DFT results

crystal	space group	theory	result
Y3CuAg2	P4/mmm, #123	r²SCAN	energy above the convex hull 10 meV per atom; cohesion energy 3.95 eV per atom; DOS at EF 0.55 per eV per atom; γ_band 7.80 mJ/(mol K²); density 6.63 g/cm^3
Hf2TiZn6	P6/mmm, #191	r²SCAN	energy above the convex hull 40 meV per atom; cohesion energy 3.17 eV per atom; DOS at EF 0.64 per eV per atom; γ_band 13.59 mJ/(mol K²); density 9.17 g/cm^3; ΔEf with SOC -0.250 eV per atom